DFT results

According to r2SCAN meta-GGA, MgSn5 in R32 has a cell volume V (hexagonal axes, 18 atoms) of 466.5 Å³.